First-principles data

Crystal	Space group	Functional	Remark	Result
Ti2Zn5Sn	Pbam	DFT-r2SCAN	-	convex hull distance ΔE_hull 0.0 meV atom⁻¹; cohesive energy Ec 2.75 eV/atom; electronic density of states at the Fermi level N(EF) 0.41 per eV per atom; bare Sommerfeld coefficient 7.68 mJ/(mol K²); calculated density 7.22 g/cm3; heat of formation with spin-orbit effects included -0.253 eV/atom
MnNi3Ga2	P-3m1	DFT-r2SCAN	-	convex hull distance ΔE_hull 21 meV atom⁻¹; cohesive energy Ec 4.18 eV/atom; electronic density of states at the Fermi level N(EF) 0.59 per eV per atom; bare Sommerfeld coefficient 8.34 mJ/(mol K²); calculated density 8.55 g/cm3
Mg2Au8Zn	Immm	DFT-r2SCAN	-	convex hull distance ΔE_hull 31 meV atom⁻¹; cohesive energy Ec 3.25 eV/atom; electronic density of states at the Fermi level N(EF) 0.23 per eV per atom; bare Sommerfeld coefficient 6.1 mJ/(mol K²); calculated density 14.55 g/cm3; heat of formation with spin-orbit effects included -0.316 eV/atom
Pd3Au2	P2_1/m	DFT-r2SCAN	-	convex hull distance ΔE_hull 34 meV atom⁻¹; cohesive energy Ec 3.88 eV/atom; electronic density of states at the Fermi level N(EF) 1.13 per eV per atom; bare Sommerfeld coefficient 13.30 mJ/(mol K²); calculated density 14.8 g/cm3; heat of formation with spin-orbit effects included -0.065 eV/atom
Mg2Pd8In	C2/m	DFT-r2SCAN	-	convex hull distance ΔE_hull 18 meV atom⁻¹; cohesive energy Ec 4.01 eV/atom; electronic density of states at the Fermi level N(EF) 0.32 per eV per atom; bare Sommerfeld coefficient 8.2 mJ/(mol K²); calculated density 9.85 g/cm3
Cr4GeTe8	F-43m	r2SCAN+rVV10	-	convex hull distance ΔE_hull 39 meV atom⁻¹; cohesive energy Ec 3.35 eV/atom; electronic density of states at the Fermi level N(EF) 0.27 per eV per atom; bare Sommerfeld coefficient 8.2 mJ/(mol K²); calculated density 6.01 g/cm3; heat of formation with spin-orbit effects included -0.340 eV/atom
Rh4CuIn3	P4/mmm	DFT-r2SCAN	-	convex hull distance ΔE_hull 11 meV atom⁻¹; cohesive energy Ec 4.50 eV/atom; electronic density of states at the Fermi level N(EF) 0.41 per eV per atom; bare Sommerfeld coefficient 7.68 mJ/(mol K²); calculated density 10.97 g/cm3
YPd4Sn3	Pm	DFT-r2SCAN	-	convex hull distance ΔE_hull 66 meV atom⁻¹; cohesive energy Ec 4.45 eV/atom; electronic density of states at the Fermi level N(EF) 0.37 per eV per atom; bare Sommerfeld coefficient 7.04 mJ/(mol K²); calculated density 9.32 g/cm3; heat of formation with spin-orbit effects included -0.653 eV/atom
ErY2In3Te6	C2/m	r2SCAN+rVV10	4f levels left out	convex hull distance ΔE_hull 20 meV atom⁻¹; electronic density of states at the Fermi level N(EF) 0.013 per eV per atom; bare Sommerfeld coefficient 0.4 mJ/(mol K²); calculated density 6.09 g/cm3; heat of formation with spin-orbit effects included -1.121 eV/atom
Ca2Ir2GaSi	P4mm	DFT-r2SCAN	-	convex hull distance ΔE_hull 22 meV atom⁻¹; cohesive energy Ec 5.12 eV/atom; electronic density of states at the Fermi level N(EF) 0.44 per eV per atom; bare Sommerfeld coefficient 6.24 mJ/(mol K²); calculated density 7.64 g/cm3; heat of formation with spin-orbit effects included -0.778 eV/atom
Pt2NiSi	Fmmm	DFT-r2SCAN	-	convex hull distance ΔE_hull 72 meV atom⁻¹; cohesive energy Ec 5.68 eV/atom; electronic density of states at the Fermi level N(EF) 0.26 per eV per atom; bare Sommerfeld coefficient 2.44 mJ/(mol K²); calculated density 14.9 g/cm3; heat of formation with spin-orbit effects included -0.490 eV/atom
SrZn2Al3	P6/mmm	DFT-r2SCAN	-	convex hull distance ΔE_hull 50 meV atom⁻¹; cohesive energy Ec 2.82 eV/atom; electronic density of states at the Fermi level N(EF) 0.42 per eV per atom; bare Sommerfeld coefficient 5.94 mJ/(mol K²); calculated density 4.23 g/cm3
Zr8Ag	I4/mmm	DFT-r2SCAN	-	convex hull distance ΔE_hull 114 meV atom⁻¹; cohesive energy Ec 5.30 eV/atom; electronic density of states at the Fermi level N(EF) 1.55 per eV per atom; bare Sommerfeld coefficient 32.94 mJ/(mol K²); calculated density 6.92 g/cm3
Cs2Cd2F7	C2/m	DFT-r2SCAN	-	convex hull distance ΔE_hull 69 meV atom⁻¹; cohesive energy Ec 3.30 eV/atom; electronic density of states at the Fermi level N(EF) 0.27 per eV per atom; bare Sommerfeld coefficient 6.9 mJ/(mol K²); calculated density 4.74 g/cm3
La2MnPt4Sn3	P-4m2	DFT-r2SCAN	-	convex hull distance ΔE_hull 59 meV atom⁻¹; cohesive energy Ec 5.30 eV/atom; electronic density of states at the Fermi level N(EF) 0.49 per eV per atom; bare Sommerfeld coefficient 11.5 mJ/(mol K²); calculated density 11 g/cm3; heat of formation with spin-orbit effects included -0.914 eV/atom
LaFeCoP2	I-4m2	DFT-r2SCAN	-	convex hull distance ΔE_hull 36 meV atom⁻¹; cohesive energy Ec 4.97 eV/atom; electronic density of states at the Fermi level N(EF) 0.45 per eV per atom; bare Sommerfeld coefficient 5.30 mJ/(mol K²); calculated density 6.63 g/cm3
Ba2SiP3	Cmce	r2SCAN+rVV10	-	convex hull distance ΔE_hull 92 meV atom⁻¹; cohesive energy Ec 4.26 eV/atom; electronic density of states at the Fermi level N(EF) 0.38 per eV per atom; bare Sommerfeld coefficient 5.34 mJ/(mol K²); calculated density 4.00 g/cm3
Ni9Cu2Zn	P4/mmm	DFT-r2SCAN	-	convex hull distance ΔE_hull 44 meV atom⁻¹; cohesive energy Ec 4.26 eV/atom; electronic density of states at the Fermi level N(EF) 0.78 per eV per atom; bare Sommerfeld coefficient 22.0 mJ/(mol K²); calculated density 9.24 g/cm3
LaAg3In2	Cmmm	DFT-r2SCAN	-	convex hull distance ΔE_hull 4 meV atom⁻¹; cohesive energy Ec 3.23 eV/atom; electronic density of states at the Fermi level N(EF) 0.40 per eV per atom; bare Sommerfeld coefficient 5.70 mJ/(mol K²); calculated density 8.45 g/cm3
SrSb5	C2/m	r2SCAN+rVV10	-	convex hull distance ΔE_hull 101 meV atom⁻¹; cohesive energy Ec 2.96 eV/atom; electronic density of states at the Fermi level N(EF) 0.37 per eV per atom; bare Sommerfeld coefficient 5.22 mJ/(mol K²); calculated density 6.38 g/cm3; heat of formation with spin-orbit effects included -0.307 eV/atom
HfReSi2	Pbam	DFT-r2SCAN	-	convex hull distance ΔE_hull 57 meV atom⁻¹; cohesive energy Ec 6.43 eV/atom; electronic density of states at the Fermi level N(EF) 0.48 per eV per atom; bare Sommerfeld coefficient 4.52 mJ/(mol K²); calculated density 11.35 g/cm3; heat of formation with spin-orbit effects included -0.612 eV/atom
YZrCo	P2_1/m	DFT-r2SCAN	-	convex hull distance ΔE_hull 161 meV atom⁻¹; cohesive energy Ec 4.90 eV/atom; electronic density of states at the Fermi level N(EF) 0.80 per eV per atom; bare Sommerfeld coefficient 5.61 mJ/(mol K²); calculated density 5.97 g/cm3
Ti10Nb4Ga	C2/m	DFT-r2SCAN	-	convex hull distance ΔE_hull 68 meV atom⁻¹; cohesive energy Ec 5.06 eV/atom; electronic density of states at the Fermi level N(EF) 1.20 per eV per atom; bare Sommerfeld coefficient 42.5 mJ/(mol K²); calculated density 5.84 g/cm3
PdCm2O4	Cmce	DFT-r2SCAN	-	convex hull distance ΔE_hull 11 meV atom⁻¹; cohesive energy Ec 5.98 eV/atom; electronic density of states at the Fermi level N(EF) 0.22 per eV per atom; bare Sommerfeld coefficient 0.64 ×10⁻⁴ k_B/K per atom; calculated density 11.12 g/cm3; total magnetic moment 0.00 μB per formula unit